First-principles data

Calculations on SrNiZn2 in R-3m, no. 166 with DFT-r2SCAN yield an absorption of a small sphere in water (400 to 700 nm) of 27 μm²/μm³ and an absorption of a small sphere in water (700 to 1350 nm) of 5.0 μm²/μm³.

Calculations on Mg4Pd4Pt5 in I4/m with DFT-r2SCAN yield an absorption of a small sphere in water (400 to 700 nm) of 17 μm²/μm³ and an absorption of a small sphere in water (700 to 1350 nm) of 3.8 μm²/μm³.

With DFT-r2SCAN, we obtain for CaScAg4 in Cmmm, no. 65 an absorption of a small sphere in water (400 to 700 nm) of 25 μm²/μm³ and an absorption of a small sphere in water (700 to 1350 nm) of 7.7 μm²/μm³.

Calculations on W4Fe3 in P6/mmm, no. 191 with DFT-r2SCAN yield an absorption of a small sphere in water (400 to 700 nm) of 11 μm²/μm³ and an absorption of a small sphere in water (700 to 1350 nm) of 3.1 μm²/μm³.

Calculations on Ca2Pt2Bi in C2/c, no. 15 with DFT-r2SCAN yield an absorption of a small sphere in water (400 to 700 nm) of 18 μm²/μm³ and an absorption of a small sphere in water (700 to 1350 nm) of 6.9 μm²/μm³.

Calculations on BaIn6 in P4/nbm, no. 125 with DFT-r2SCAN yield an absorption of a small sphere in water (400 to 700 nm) of 11 μm²/μm³ and an absorption of a small sphere in water (700 to 1350 nm) of 3.8 μm²/μm³.

With DFT-r2SCAN, we obtain for Rh5Ge2As in Pbam, no. 55 an absorption of a small sphere in water (400 to 700 nm) of 14 μm²/μm³ and an absorption of a small sphere in water (700 to 1350 nm) of 4.4 μm²/μm³.

With r2SCAN+rVV10, we obtain for PdAlTe4 in C2/m, no. 12 an absorption of a small sphere in water (400 to 700 nm) of 24 μm²/μm³ and an absorption of a small sphere in water (700 to 1350 nm) of 4.0 μm²/μm³.

Calculations on IrNb3S8 in C2/m with r2SCAN+rVV10 yield an absorption of a small sphere in water (400 to 700 nm) of 13 μm²/μm³ and an absorption of a small sphere in water (700 to 1350 nm) of 7.6 μm²/μm³.

With DFT-r2SCAN, we obtain for GdPd in Cmcm an absorption of a small sphere in water (400 to 700 nm) of 20 μm²/μm³ and an absorption of a small sphere in water (700 to 1350 nm) of 7.3 μm²/μm³.

Calculations on Hf3Zr4P8 in C2/m with DFT-r2SCAN yield an absorption of a small sphere in water (400 to 700 nm) of 17 μm²/μm³ and an absorption of a small sphere in water (700 to 1350 nm) of 9.8 μm²/μm³.

With DFT-r2SCAN, we obtain for LaRhGa2 in Cmmm, no. 65 an absorption of a small sphere in water (400 to 700 nm) of 23 μm²/μm³ and an absorption of a small sphere in water (700 to 1350 nm) of 5.3 μm²/μm³.